DFT results

Formula  Symmetry  Method  Average volume per atom [Å3/atom]
Ba6Sb2AsBr3  C2/m  r2SCAN+rVV10  40.5
Hf2Zr2NbN5  R-3m  r2SCAN+SOC  11.6